Computed values

| compound | space group | system | functional | result |
|---|---|---|---|---|
| clinopyroxene ZnCaGe2O6 | C2/c | for T = 300 K | DFT-r2SCAN | phonon frequency below which 50% of the heat is carried 63 cm⁻¹; phonon frequency below which 90% of the heat is carried 207 cm⁻¹ |
| tetragonal ZnVZr2 | P4/mmm | - | DFT-r2SCAN | density of electronic states at ε_F 0.37 per eV per atom |
| monoclinic GeV3O9 | Cc | - | r2SCAN+U | principal component of the electric field gradient at the germanium site 2.41 ×10²¹ V/m²; asymmetry parameter of the electric field gradient at Ge 0.31; absolute value of eQV_zz/h at the germanium nucleus 11.4 MHz; highest Ge NQR frequency 1.89 MHz |
| Ca3Au | Cmcm | - | DFT-r2SCAN | density of electronic states at ε_F 0.85 per eV per atom |